First-principles data

Compound & Symmetry & Theory & Result \\
\hline
Bi4Te3Se3 & R-3m & PET-MAD-S 1.6+D3(BJ) (machine-learned potential) & volume of the conventional unit cell (hexagonal axes) 950.8 Å³; number of formula units Z 3 \\
CaIn4Se7 & C2, #5 & DFT-r2SCAN & unit cell volume (Z = 2) 748.8 Å³ \\
KLaZr2O6 & Pmma, #51 & CHGNet 0.3.0 (machine-learned potential) & volume of the conventional unit cell 288.4 Å³; number of formula units Z 2 \\
pyrite copper disulfide & - & DFT-PBEsol & conventional cell volume (12 atoms) 186.1 Å³ \\
TaRh2 & Cmcm, #63 & optPBE-vdW & conventional cell volume (12 atoms) 185.8 Å³ \\
Sr & Im-3m & DFT-r2SCAN & volume of the conventional unit cell (2 atoms) 111.1 Å³; volume per atom 55.57 Å³ \\
Ge5SSe3Te & I4mm, #107 & DFT-PBEsol & unit cell volume 446.2 Å³; number of atoms in the cell 20; volume per atom 22.31 Å³ \\
Np2In5Sn & P4/mmm, #123 & DFT-r2SCAN & unit cell volume (8 atoms) 201.5 Å³ \\
Sc2CS & P3m1, #156 & MACE-MPA-0 (machine-learned potential) & unit cell volume (Z = 1) 76.92 Å³ \\
InGa3TeSeS2 & Cm, #8 & r2SCAN+D3(BJ) & unit cell volume 418.7 Å³; number of atoms in the cell 16 \\
Fe2Pt3Ni3 & C2/m, #12 & MACE-MPA-0 (machine-learned potential) & conventional cell volume 212.2 Å³; number of formula units Z 2; volume per atom 13.26 Å³ \\
PaCo2Al & Fm-3m, #225 & DFT-r2SCAN & unit-cell volume (Z = 4) 255.4 Å³ \\
Ag3Al7 & C2/m & EAM (force field) & unit cell volume (20 atoms) 332.9 Å³ \\
rhombohedral gadolinium oxyfluoride & - & r2SCAN0 & unit cell volume (hexagonal axes) 246.9 Å³; number of formula units Z 6 \\
quartz-type BAsO4 & P3121 & SevenNet-0 (machine-learned potential) & unit cell volume 195.5 Å³; number of atoms in the cell 18; volume per atom 10.86 Å³ \\
FeNi2Pt & I4/mmm & DFT-r2SCAN & conventional cell volume (Z = 2) 97.92 Å³ \\
Ti3HfCN3 & P4mm, #99 & SevenNet-0 (machine-learned potential) & unit cell volume 83.05 Å³; number of formula units Z 1 \\
fluorite zirconium oxide & - & DFT-PBE & unit cell volume (12 atoms) 133.7 Å³; volume per atom 11.14 Å³ \\
Ge2O3(TeO3) & Cm, #8 & DFT-r2SCAN & cell volume V 203.8 Å³; number of atoms in the cell 18 \\
CoCuAl2 & P4/mmm, #123 & DFT (LDA) & volume of the conventional unit cell 46.65 Å³; number of atoms in the cell 4 \\
YRe2SiC & Cmcm, #63 & DFT-PBE & cell volume V 314.2 Å³; number of atoms in the cell 20 \\
zinc-blende BP & F-43m & PET-OMAD-S (machine-learned potential) & unit-cell volume (Z = 4) 92.28 Å³; volume per atom 11.53 Å³ \\
MgGeN2 & P3m1 & DFT-PBEsol & cell volume V 48.12 Å³; number of formula units Z 1 \\
Zr3Pd2In & P4/mmm & DFT-r2SCAN & unit cell volume 118.4 Å³; number of atoms in the cell 6 \\
Be2ZnCd2SSe4 & Cm & DFT-r2SCAN & unit cell volume 437.7 Å³; number of atoms in the cell 20 \\
PdSnS4 & C2/m, #12 & rev-vdW-DF2 & cell volume (Z = 2) 249.8 Å³; volume per atom 20.82 Å³ \\
BaHg2 & Imma, #74 & DFT-HSE06 & volume of the unit cell (Z = 4) 383.4 Å³ \\
SnGe2C & R3m, #160 & PET-OMat-S (machine-learned potential) & cell volume (hexagonal axes, 12 atoms) 239.5 Å³ \\
CaFe2Ge2 & C2/m, #12 & DFT-r2SCAN & volume of the conventional unit cell (Z = 2) 171.5 Å³ \\
Ag2CdSiS4 & P21, #4 & DFT-r2SCAN & unit-cell volume 357.4 Å³; number of formula units Z 2; volume per atom 22.34 Å³ \\
Zr4CrGa3 & I4/mcm, #140 & DFT-PBE & unit cell volume 601.6 Å³; number of formula units Z 4 \\
LaCoIr & Imma, #74 & DFT-r2SCAN & unit cell volume (12 atoms) 209.1 Å³ \\